DFT results

OsGe (P2_13, no. 198); TPSS; unit cell volume 116.1 Å³; number of atoms in the cell 8
Ca2Ge4Se3S3 (P2/m); DFT-r2SCAN; unit cell volume (12 atoms) 271.5 Å³; volume per atom 22.63 Å³
Cu2InSb (Pmc2_1, no. 26); GAM (remark: doubtful: it relaxed to a cell whose proportions differ from the given one's by over 8%); unit cell volume 152.0 Å³; number of formula units Z 2; volume per atom 19.00 Å³
V-phase Sc2AlSi2; SevenNet-l3i5 (machine-learned potential); unit cell volume 173.6 Å³; number of formula units Z 2; volume per atom 17.36 Å³
NbRhCu4 (F-43m); r2SCAN-L; unit cell volume 309.5 Å³; number of atoms in the cell 24
ordered Zr0.5Ti1.5N (Amm2, no. 38); DFT-r2SCAN; unit cell volume 158.8 Å³; number of atoms in the cell 12; volume per atom 13.24 Å³
C4H6Cl2CuN2O2 (Pc, no. 7); r2SCAN+rVV10; unit cell volume (Z = 2) 358.7 Å³
BiTeF (P6_3mc, no. 186); PBE0-1/3+SOC; unit cell volume 173.2 Å³; number of atoms in the cell 6; volume per atom 28.86 Å³
Ti3Ni4Zn (C2/m, no. 12); DFT-r2SCAN; unit cell volume 206.5 Å³; number of formula units Z 2
Ba2Ca2LiZn (Amm2, no. 38); PET-OMat-S (machine-learned potential); unit cell volume (Z = 2) 491.0 Å³
Hg3AsSe4I (P31c, no. 159); r2SCAN+D4; unit cell volume (Z = 2) 534.6 Å³; volume per atom 29.70 Å³
Y6Ga2Al (P-62m); DFT-PBEsol; unit cell volume 232.3 Å³; number of formula units Z 1
In3AlN2Sb2 (Pmm2); PET-OMAD-S (machine-learned potential); unit cell volume (8 atoms) 175.5 Å³
Cu2Ga2Sn (P-3m1); PET-OMat-S (machine-learned potential); unit cell volume 90.99 Å³; number of atoms in the cell 5; volume per atom 18.20 Å³
HfTi2Sb (P2_1/m, no. 11); PET-MAD-S 1.6 (machine-learned potential); unit cell volume 156.3 Å³; number of formula units Z 2; volume per atom 19.54 Å³
VNbMoMn (P4_2/mmc, no. 131); DFT-r2SCAN (remark: doubtful: a missing or small moment may come from starting with too little spin, or none); unit cell volume 114.5 Å³; number of formula units Z 2; volume per atom 14.31 Å³
Au4Ag2Li2Cd (C2/m, no. 12); HISS; unit cell volume (Z = 2) 308.9 Å³
Ca3NiSn4 (Pmmn, no. 59); DFT-r2SCAN; unit cell volume 418.2 Å³; number of formula units Z 2
Zn3As2 (P4_2/nmc, no. 137); revPBE; unit cell volume 870.0 Å³; number of formula units Z 8
LuGaO3 (P6_3cm, no. 185); DFT-HSE06; unit cell volume (Z = 6) 356.1 Å³
Mg2Si (Fm-3m); RPBE; unit cell volume 264.5 Å³; number of atoms in the cell 12
Zr2CN (P4/mmm, no. 123); DFT-PBE; unit cell volume (Z = 1) 50.33 Å³
Co5GaB2 (Immm); HSEsol (remark: doubtful: it relaxed to a cell whose proportions differ from the given one's by over 8%); unit cell volume 159.3 Å³; number of formula units Z 2
BaPt2B2 (I4/mmm, no. 139); MS-PBEl; unit cell volume 176.3 Å³; number of atoms in the cell 10
Ag3In2BiO6 (C2/m, no. 12); MACE-MPA-0+D3(BJ) (machine-learned potential); unit cell volume 385.4 Å³; number of formula units Z 2; volume per atom 16.06 Å³
Li2InBi (Fm-3m, no. 225); r2SCAN+rVV10; unit cell volume 347.4 Å³; number of formula units Z 4
AgCdGaTe3 (I-42d, no. 122); r2SCAN+rVV10; unit cell volume (48 atoms) 1516 Å³; volume per atom 31.58 Å³
C9H19NO7 (P1, no. 1); r2SCAN+rVV10; unit cell volume 279.7 Å³; number of atoms in the cell 36
Ga4P3F3 (Cm); DFT-r2SCAN; unit cell volume 340.3 Å³; number of atoms in the cell 20
LiNO3 (R-3, no. 148); r2SCAN+rVV10; unit cell volume (hexagonal axes, Z = 6) 321.9 Å³; volume per atom 10.73 Å³
CdHgSe2 (P-4m2, no. 115); DFT-r2SCAN; unit cell volume 117.3 Å³; number of formula units Z 1
BaAl2HfO6 (R-3, no. 148); MACE-MPA-0+D3(BJ) (machine-learned potential); unit cell volume (hexagonal axes) 434.0 Å³; number of formula units Z 3